DFT results

According to DFT-PBEsol, L12 PtPd3 (-3% isotropic strain within the (001) plane) (remark: doubtful) has a Fermi-surface average of v_F of 2.665 10⁵ m/s.
According to DFT (r2SCAN), AgSbTe2 in Cmmm (remark: doubtful) has a Fermi-surface average of v_F of 7.938 10⁵ m/s.
According to LDA+SOC, Ga in Cmcm (at a pressure of 12 GPa) (remark: doubtful) has a Fermi-surface average of v_F of 15.49 10⁵ m/s.
At the DFT (r2SCAN) level, CuPtAl2 in Cmmm (remark: doubtful) shows a Fermi-surface average of v_F of 10.95 10⁵ m/s.
According to DFT (r2SCAN), W2CuGa in Pmmm (remark: doubtful) has a Fermi-surface average of v_F of 5.853 10⁵ m/s.
According to LAK, MgAg2Sn in P4/mmm (remark: doubtful) has a Fermi-surface average of v_F of 10.51 10⁵ m/s.
According to rMS-RPBEl, ZrGa2 in P6/mmm (remark: doubtful) has a Fermi-surface average of v_F of 4.941 10⁵ m/s.
According to DFT-PBEsol, La2YGa in P4/mmm has a Fermi-surface average of v_F of 3.082 10⁵ m/s, a modulus of rigidity (Hill average) of 30.77 GPa, a Hill-averaged Young's modulus of 75.49 GPa, an elastic modulus C11 of 79.41 GPa, an elastic modulus C12 of 18.89 GPa and an elastic modulus C13 of 33.99 GPa.
At the vdW-DF3-opt1 level, CuZn2Ga in P4/mmm (remark: doubtful) shows a Fermi-surface average of v_F of 9.475 10⁵ m/s.
At the rVV10 level, LaBr2 in R3m (+1.2% biaxial strain in the (0001) plane) shows a Fermi-surface average of v_F of 1.013 10⁵ m/s, an energy difference ΔE with respect to the unstrained lattice of 1.737 meV/atom and a mean in-plane normal stress in the tension-positive convention of 0.604 GPa.
At the hybrid DFT (HSE06) level, HgSe in P63/mmc shows a Fermi-surface average of v_F of 2.293 10⁵ m/s.
According to MN15-L, Pd2FeAu in P4/mmm (remark: doubtful) has a Fermi-surface average of v_F of 5.219 10⁵ m/s.
At the DFT-PBEsol level, Eu2PBr in R-3m (uniaxially strained by +2% along [11-20], zero transverse strain) shows a Fermi-surface average of v_F of 0.438 10⁵ m/s, a spin polarization near the Fermi level of 95.85 %, a largest on-site spin moment of 6.570 Bohr magnetons, an energy difference ΔE with respect to the unstrained lattice of 2.168 meV/atom and a uniaxial stress σ (positive in tension) of 1.544 GPa.
According to AM05, AlSb in P63/mmc has a Fermi-surface average of v_F of 8.568 10⁵ m/s and an energy relative to zinc blende of 134.3 meV/atom.
At the DFT-PBEsol level, LaIrNi in P-6m2 shows a Fermi-surface average of v_F of 1.802 10⁵ m/s, a modulus of rigidity (Hill average) of 42.62 GPa, a Hill-averaged Young's modulus of 114.8 GPa, an elastic modulus C11 of 232.1 GPa, an elastic modulus C12 of 146.5 GPa and an elastic modulus C13 of 68.93 GPa.
At the hybrid DFT (HSE06) level, LaNi2Ge in R-3m shows a Fermi-surface average of v_F of 5.493 10⁵ m/s.
At the optB88-vdW level, Cu3Au-type Ni3Sn (-0.5% isotropic strain within the (001) plane) shows a Fermi-surface average of v_F of 1.412 10⁵ m/s.
At the LAK level, CaIn2Sb in P4/mmm (remark: doubtful) shows a Fermi-surface average of v_F of 7.812 10⁵ m/s.
According to MS2, TiSi in P4/mmm has a Fermi-surface average of v_F of 5.165 10⁵ m/s.
At the DFT-PBEsol level, Ag2SbTe in P-6m2 (remark: doubtful) shows a Fermi-surface average of v_F of 8.024 10⁵ m/s.
According to r²SCAN-L, Ca3Zn in Pm-3m (in the unit cell of Ca3Mg) (remark: doubtful) has a Fermi-surface average of v_F of 3.382 10⁵ m/s.